Computed values

- O<sub>5</sub>SeSr<sub>2</sub> (I4mm): r2SCAN rate of change of the band gap with pressure 0.4 meV/GPa, calculated band gap volume deformation potential -0.02 eV, calculated V(∂E<sub>g</sub>^dir/∂V) -0.02 eV, bulk modulus 61.9 GPa
- CsPuWO6 (Imma): r2SCAN hole effective mass along the b axis 3.3 mₑ, c-axis hole effective mass 3.6 mₑ, effective mass of holes in the a direction 7.2 mₑ
- Cu2HgSiSe4 (Pmn21), F on Se's site, site 4b at 0.23 0.16 0.36: HSE06 (0/+1) thermodynamic transition level above the valence band edge 1.05 eV, (0/+1) thermodynamic transition level below the conduction band edge 0.00 eV
- amorphous Hf92Al8 oxide: r²SCAN+rVV10 (remark: a learned potential made the glass) amorphous limit of thermal conductivity (Cahill–Pohl) at 300 K 0.93 W/m·K, high-temperature limit of the Cahill-Pohl minimum thermal conductivity 1.0 W/m·K, longitudinal wave velocity 4.82 km s⁻¹, transverse acoustic velocity 2.51 km s⁻¹
- CaO<sub>2</sub>S<sub>2</sub>Sr<sub>3</sub> (Cmmm): r²SCAN+D3(BJ)-ATM (remark: doubtful: the cell and its end members may not have kept one structure) mixing enthalpy with respect to Cmmm Sr<sub>3</sub>CaO<sub>4</sub> and Cmmm Sr<sub>3</sub>CaS<sub>4</sub> 288.9 meV/atom
- CaCdSn (P-62m): r2SCAN ε<sub>2</sub>^inter(0.5 eV) 4.6, ε<sub>2</sub>^inter(0.75 eV) 5.4, ε<sub>2</sub>^inter(1 eV) 8.2, ε<sub>2</sub>^inter(1.25 eV) 16, ε<sub>2</sub>^inter(1.5 eV) 37, ε<sub>2</sub>^inter(2 eV) 35
- BrI<sub>2</sub>NbO (C2): r²SCAN with spin–orbit coupling SOC-induced valence-band spin splitting 63 meV, valence-band linear Rashba/Dresselhaus spin-splitting coefficient 0.47 eV Å, spin-splitting energy ΔE (CB) 29 meV
- monoclinic MgO<sub>4</sub>W(010) surface: r2SCAN valence band maximum below the vacuum level 7.3 eV
- LaNb2Ge2 (I4/mmm): r2SCAN elastic shear modulus 52 GPa, Young's modulus E 136 GPa
- Mn<sub>6</sub>NiPt (P4/mmm): r2SCAN unscreened intraband plasma energy 4.10 eV, minimum unscreened ħω_p over polarizations 3.65 eV, ħω of the lowest plasmon 11.56 eV, fraction of incident sunlight absorbed by an opaque specimen 46 %, T<sub>lum</sub> (film thickness 10 nm) 20 %, width of the hyperbolic frequency range 0.00 eV
- Ca2BN2H (Pnma), (210) surface, ending in N over H, from the bulk band edges: r2SCAN CBM depth below vacuum 1.2 eV
- Ga<sub>7</sub>InSe<sub>7</sub>Te (P3m1), neutral selenium vacancy defect (VSe) (site 6 of 7), 48-atom host supercell, chemical potentials taken from the elemental phases: r²SCAN-L (remark: doubtful: it includes the strain energy of another functional's geometry) ΔE<sub>f</sub> 3.2 eV
- PdSb<sub>5</sub>Ti<sub>10</sub> (I422): r2SCAN elastic shear modulus 67.2 GPa, Young's modulus E 172 GPa, Poisson's ratio σ 0.28, mass per unit volume 6.84 g/cm³, bulk modulus 131 GPa, universal anisotropy index A^U 0.31
- Au<sub>5</sub>Y (F-43m): r2SCAN elastic shear modulus 27.6 GPa, Young's modulus E 77.3 GPa, Poisson's ratio σ 0.40, mass per unit volume 15.3 g/cm³, bulk modulus 132 GPa, universal anisotropy index A^U 0.04
- Sb<sub>2</sub>U (P4/nmm), ε_[100] = +0.5%, uniaxial: WC net magnetic moment μ 0.0 Bohr magnetons per atom
- Mg3Ti2O7 (Cmc21): r2SCAN index of refraction for a-polarized light 2.124, refractive index n<sub>b</sub> (E ∥ b) 2.192, refractive index for polarisation parallel to the c-axis 2.177
- SnTiV<sub>2</sub> (Ama2): SevenNet-0 (machine-learned potential) formation energy per atom -0.2 eV atom⁻¹
- BiGe<sub>5</sub>Y<sub>8</sub> (I-4): r2SCAN NN Y–Ge separation 2.87 Å, NN Y–Bi separation 3.08 Å
- La4Ti3O12 (R-3): MACE-MPA-0 (machine-learned potential) formation energy per atom -3.5 eV atom⁻¹
- Na<sub>2</sub>O<sub>4</sub>SiZn (Pna2<sub>1</sub>): r2SCAN (remark: signs depend on the cell's orientation) ionic part of the EO coefficient r<sub>42</sub> 1.07 pm/V, ionic part of the EO coefficient r<sub>23</sub> 0.52 pm/V, ionic part of the EO coefficient r<sub>51</sub> -0.48 pm/V, ionic part of the EO coefficient r<sub>13</sub> -0.35 pm/V, ionic part of the EO coefficient r<sub>33</sub> 0.00 pm/V
- C<sub>3</sub>Sc<sub>2</sub>Ti<sub>2</sub> (C2/m): r2SCAN elastic shear modulus 108 GPa, Young's modulus E 261 GPa
- AgCuF<sub>6</sub>Ga (C2/c): r²SCAN and HSE06 ε<sub>∞</sub> 2.28, ionic dielectric constant 4.21, RI 1.51, birefringence magnitude 0.055, R (below E<sub>g</sub>) 0.041, electronic contribution to the polarizability 8.75 Å³ per formula unit
- BeS<sub>2</sub>Zn (Pmn2<sub>1</sub>): r2SCAN average on-site force constant of Zn 126 N/m, average on-site force constant of Be 127 N/m, average on-site force constant of S 176 N/m
- YTiSi (P4/nmm): r2SCAN maximum on-site magnetic moment 0.70 μ_B, volume magnetization μ<sub>0M</sub> 0.04 T, abs((N_↑ − N_↓)/(N_↑ + N_↓)) at E<sub>F</sub> 23 %, FM stabilisation energy against the most favourable competing order -5 meV per magnetic atom